Simulation summary

formula	symmetry	functional	result
MnNi5	C2/m, #12	MACE-MPA-0 (machine-learned potential)	unit-cell volume (12 atoms) 135.1 Å³
Na2PtO2	Immm	DFT-PBE	volume of the unit cell (Z = 2) 141.1 Å³; volume per atom 14.11 Å³